Computed values

At the DFT (PBE) level, Pt3Sn (I4/mmm, #139) shows a unit-cell volume of 269.1 Å³ and a number of atoms in the cell of 16. At the r²SCAN+SOC level, CsRbCa2Bi2 (P4mm, #99) shows a cell volume of 266.2 Å³ and a number of atoms in the cell of 6. At the r²SCAN+rVV10 level, BaLa7As6SeS (Pmmm) shows a volume of the unit cell of 947.2 Å³, a number of formula units Z of 2 and a volume per atom of 29.60 Å³. According to DFT-LDA, CaHgO2 (R-3m, #166) has a cell volume V (hexagonal axes, Z = 3) of 194.4 Å³ and a volume per atom of 16.20 Å³. According to r²SCAN+D4, TlSiS3 (P-31m) has a cell volume of 228.2 Å³, a number of formula units Z of 2 and a volume per atom of 22.82 Å³. At the DFT (r2SCAN) level, Ta6OsPt (Pm-3, #200) shows a volume of the unit cell (Z = 1) of 136.6 Å³. At the BEEF-vdW level, 1T-PtSe2 (P-3m1, #164) (remark: doubtful: it relaxed to a cell whose proportions differ from the given one's by over 8%) shows a conventional cell volume (Z = 1) of 71.56 Å³. At the rev-vdW-DF2 level, Bi7SbS12 (Pm, #6) shows a unit cell volume (Z = 1) of 497.6 Å³ and a volume per atom of 24.88 Å³. According to DFT (PBEsol), RuIrNi3Al5 (Cm) has a volume of the conventional unit cell (Z = 2) of 268.0 Å³ and a volume per atom of 13.40 Å³. At the DFT (r2SCAN) level, Na3SnF5 (P2/m) shows a unit cell volume of 292.0 Å³ and a number of atoms in the cell of 18. According to PW91, Sr2SnPbO6 (Pmm2) has a volume of the unit cell of 155.2 Å³, a number of atoms in the cell of 10 and a volume per atom of 15.52 Å³. At the r²SCAN+D4 level, VO2 (P4/nmm, #129) shows a unit-cell volume of 61.14 Å³, a number of formula units Z of 2 and a volume per atom of 10.19 Å³. At the GFN1-xTB (tight binding) level, Ga4P2AsSb (Pmm2, #25) shows a unit cell volume of 195.0 Å³, a number of formula units Z of 1 and a volume per atom of 24.37 Å³. At the DFT (r2SCAN) level, defect chalcopyrite CdAl2S4 (I-4) shows a conventional cell volume (Z = 2) of 317.7 Å³. According to hybrid DFT (HSE06), ZnCdSn2O6 (R32, #155) has a unit-cell volume (hexagonal axes) of 357.3 Å³, a number of atoms in the cell of 30 and a volume per atom of 11.91 Å³. At the DFT (r2SCAN) level, Cs2TlBiCl6 (Fm-3m) shows a unit cell volume of 1496 Å³ and a number of formula units Z of 4. According to DFT (r2SCAN), CsNaH2 (P3_121, #152) has a unit cell volume of 309.0 Å³ and a number of atoms in the cell of 12. According to optB86b-vdW, InGeSbSe4 (R3m, #160) has a conventional cell volume (hexagonal axes, 21 atoms) of 529.6 Å³ and a volume per atom of 25.22 Å³. According to DFT (r2SCAN), MgSe2 (Pnnm, #58) has a unit cell volume (Z = 2) of 139.3 Å³. At the r²SCAN+rVV10 level, Y2PtP2S (Cm, #8) shows a conventional cell volume (Z = 2) of 238.7 Å³ and a volume per atom of 19.89 Å³. According to rev-vdW-DF2, SbP5 (Cm, #8) has a unit cell volume (12 atoms) of 251.5 Å³ and a volume per atom of 20.96 Å³. According to DFT (r2SCAN), RhIrGa2 (Fm-3m) has a conventional cell volume (16 atoms) of 219.4 Å³. At the DFT (PBEsol) level, In4SbAs3 (P-43m, #215) shows a volume of the conventional unit cell of 238.6 Å³ and a number of formula units Z of 1. According to DFT (PBE), HfTiN2 (R3m, #160) has a unit-cell volume (hexagonal axes, 12 atoms) of 162.2 Å³. At the DFT (r2SCAN) level, InAuPdBi (F-43m, #216) shows a cell volume V of 343.3 Å³, a number of atoms in the cell of 16 and a volume per atom of 21.46 Å³. At the DFT-LDA level, cubic antiperovskite Li3SH shows a unit cell volume (Z = 1) of 52.40 Å³. According to hybrid DFT (HSE06), Cs3FBr2 (P-3m1, #164) has a unit-cell volume (6 atoms) of 246.7 Å³. According to DFT (r2SCAN), Zr2Mn5Sn3 (I4/mmm, #139) has a volume of the unit cell (160 atoms) of 3029 Å³. According to DFT (r2SCAN), GaAl4N2As3 (I-4m2, #119) has a unit-cell volume of 336.9 Å³, a number of atoms in the cell of 20 and a volume per atom of 16.85 Å³. According to DFT (PBEsol), LaFe2Si2C (I4/mmm) has a volume of the conventional unit cell (Z = 2) of 177.6 Å³. At the r²SCAN+D4 level, tetragonal ZrO2 shows a cell volume (6 atoms) of 67.32 Å³. According to WC, rock-salt YS (Fm-3m, #225) has a unit-cell volume of 163.7 Å³ and a number of formula units Z of 4.